| Formula | Symmetry | Case | Functional | Result |
|---|---|---|---|---|
| Hf2ZrZn6 | P6/mmm | - | DFT-r2SCAN | interband ε_2 at 0.5 eV 17; interband ε_2 at 0.75 eV 14; interband ε_2 at 1 eV 22; interband ε_2 at 1.25 eV 21; interband ε_2 at 1.5 eV 21; interband ε_2 at 2 eV 14 |
| orthorhombic BaSbO2Cl | #63 | electrons in the conduction band | HSE06 with spin–orbit coupling | Seebeck coefficient at 900 K and a carrier concentration of 1e+18 cm⁻³ -677 uV/K; Seebeck coefficient at 900 K and a carrier concentration of 1e+19 cm⁻³ -479 uV/K; Seebeck coefficient at 900 K and a carrier concentration of 1e+20 cm⁻³ -282 uV/K; Seebeck coefficient at 900 K and a carrier concentration of 1e+21 cm⁻³ -96 uV/K |
| MgZn2N2 | P-3m1 | holes | HSE06 with spin–orbit coupling | Seebeck coefficient at 900 K and a carrier concentration of 1e+18 cm⁻³ 738 uV/K; Seebeck coefficient at 900 K and a carrier concentration of 1e+19 cm⁻³ 540 uV/K; Seebeck coefficient at 900 K and a carrier concentration of 1e+20 cm⁻³ 344 uV/K; Seebeck coefficient at 900 K and a carrier concentration of 1e+21 cm⁻³ 170 uV/K |
| orthorhombic InAl4SbAs4 | #44 | at 6 GPa | DFT-HSE06 | computed band gap 0.89 eV |
| triclinic RbSmGaH7 | #2 | - | DFT-r2SCAN | ΔE_f -0.39 eV per atom |
| NaPtUSe3 | Cmcm | - | DFT-r2SCAN | net magnetization 0.00 μB per atom |
| hexagonal YPdPtAl | #186 | - | DFT-r2SCAN | position of the reflectivity dip 490 nm; reflectance at the dip 37 % |
| orthorhombic La2Mn2O5 | #55 | +4.5% shear strain between [001] and [010] | DFT-r2SCAN | net magnetization 0.89 μB per atom |